Within r2SCAN+rVV10, C12H16K2N12O16Zn (C2/m, #12) is found to have an energy separation ΔE to the next valence band of 0.01 eV.